Formula, Space group, Functional, Result
triclinic Zr2SnO6, "P-1, #2", r2SCAN+rVV10, unit cell volume (Z = 8) 851.0 Å³
tetragonal HfZrTaN3, "I4mm, #107", GGA-PBEsol, unit cell volume (12 atoms) 134.4 Å³; volume per atom 11.20 Å³
MnP-type PdSi, "Pnma, #62", PET-OMat-S (machine-learned potential), unit cell volume (Z = 4) 120.4 Å³
triclinic H5As3O10, "P-1, #2", r2SCAN+rVV10, unit cell volume (18 atoms) 178.6 Å³